Calculated properties

r2SCAN shifted to the HSE06 gap run on BeNa2GeAs2 (space group P3m1) finished: refractive index n (λ → ∞) = 3.01, ε_inf = 9.07, refractive index n (λ = 589 nm) = 3.88, double refraction at long wavelengths = 0.469, optical anisotropy Δn (589 nm) = 0.813, optical absorption edge at 1 μm⁻¹ (direct transitions only) = 1.83 eV
HSE06 hybrid DFT run on beta-lead(II) oxide (space group Pbcm), oxygen-site fluorine finished: transition level ε(+/0) measured from the VBM = 2.96 eV, donor ionization energy (+/0) = 0.00 eV
r2SCAN meta-GGA run on Ga5AgS8 (space group P-42m) finished: average second-order on-site IFC of Ag atoms = 51 N/m, average second-order on-site IFC of Ga atoms = 180 N/m, average second-order on-site IFC of S atoms = 151 N/m
r2SCAN+D3(BJ)-ATM run on CdBeO2 (space group I-42d), 12 GPa finished: volume per atom = 9.5 Å³ per atom
PET-OMAD-S (machine-learned potential) run on Zn2SSe (space group Cm), neutral selenium vacancy defect (site 2 of 4), 32-atom supercell, referenced to the pure elements finished: E_f = 3.41 eV
r2SCAN+rVV10 run on CdBiO2Cl (space group P2_1/m) finished: d_NN(Bi–O) = 2.10 angstrom, d_NN(Cd–O) = 2.26 angstrom, d_NN(Cd–Cl) = 2.54 angstrom
r2SCAN shifted to the HSE06 gap run on TeOF2 (space group P21) finished: principal refractive index at 589 nm (axis inclined 25° to c) = 1.81, RI at 589 nm (vibration direction 17° from a) = 1.82, RI at 589 nm (along b) = 1.83
r2SCAN+rVV10 on a learned potential's paths run on In8As7P (space group F-43m), indium vacancy diffusion, ion charge: 3, path: the easiest finished: barrier height for migration = 1.61 eV
r2SCAN meta-GGA run on In2Y3Sr (space group Pmc2_1) finished: PDOS(E_F) of strontium 4d orbitals per eV per atom of Sr = 0.21, PDOS(E_F) of yttrium 4d orbitals per eV per atom of Y = 0.80, PDOS(E_F) of indium 5s orbitals per eV per atom of In = 0.008, PDOS(E_F) of indium 5p orbitals per eV per atom of In = 0.15
r2SCAN meta-GGA run on NiPu (space group Cmcm) finished: CIELAB lightness = 81, b* (CIELAB color) = -1, chroma C* = 1
HSE06 hybrid DFT run on CsNaZnS2 (space group C2/c), -3% uniaxial strain along [100] finished: calculated VBM–CBM gap = 3.53 eV
r2SCAN meta-GGA run on AgNiSb4 (space group P2_1/c) finished: principal EFG component V_zz at the Ni site = -1.86 ×10²¹ V/m², quadrupole asymmetry parameter for nickel = 0.40, magnitude of the Ni quadrupole coupling constant = 7.28 MHz, highest NQR transition frequency for Ni = 3.73 MHz, principal EFG component V_zz at the Ag site = 1.63 ×10²¹ V/m², quadrupole asymmetry parameter for silver = 0.27
r2SCAN meta-GGA run on lithium orthotantalate (space group C2/m), temperature: 300 K finished: median group velocity of heat-carrying phonons along the direction of highest thermal conductivity = 4.7 km s⁻¹, median lifetime of phonons carrying heat along the best-conducting direction = 2.5 ps
r2SCAN meta-GGA run on Ti2AsH (space group Cmcm) finished: magnetic moment = 0.00 μ_B/atom
r2SCAN meta-GGA run on PdRhLa2As2O2 (space group P-4m2) finished: imaginary dielectric function ε_2 (interband only) at 3 eV = 8.6, imaginary dielectric function ε_2 (interband only) at 5 eV = 5.7
r2SCAN meta-GGA run on Zn6Ag2Mg (space group Immm) finished: imaginary dielectric function ε_2 (interband only) at 3 eV = 11, imaginary dielectric function ε_2 (interband only) at 5 eV = 2.4
HSE06 hybrid DFT run on Pt2FeK2O6 (space group C2/m) finished: calculated E_g^dir = 1.73 eV, calculated band gap in the presence of spin-orbit coupling = 1.77 eV
r2SCAN meta-GGA run on SrK2P4O12 (space group I-4) finished: enthalpy of formation = -2.60 eV/atom
HSE06+SOC run on 4H-cadmium bromide, free carriers (electrons) finished: absolute Seebeck coefficient S(T = 600 K) at doping level N = 1e+18 cm⁻³ = -420 uV/K, absolute Seebeck coefficient S(T = 600 K) at doping level N = 1e+19 cm⁻³ = -228 uV/K, absolute Seebeck coefficient S(T = 600 K) at doping level N = 1e+20 cm⁻³ = -82 uV/K
r2SCAN meta-GGA run on IrNiSrGe2 (space group I-4m2) finished: volume per atom = 18.6 Å³ per atom
BLYP run on FeCo5 (space group Cmmm) finished: magnetic moment = 1.76 μ_B/atom
r2SCAN meta-GGA run on MnFe2Ga3 (space group C2/m), (010) surface finished: surface formation energy = 1.48 J m-2
DFT (PBEsol) run on Zr2S (space group P6_3/mmc) finished: volume per atom = 19.7 Å³ per atom
r2SCAN meta-GGA run on Zr3Pd2PtGa3 (space group P-6) finished: per-atom electron population of the occupied Zr(4d) states = 2.9, zirconium 4d band centre (filled states only, Fermi level at zero) = -2.52 eV, per-atom electron population of the occupied Pd(4d) states = 9.1, palladium 4d band centre (filled states only, Fermi level at zero) = -3.99 eV, per-atom electron population of the occupied Pt(5d) states = 8.8, platinum 5d band centre (filled states only, Fermi level at zero) = -4.25 eV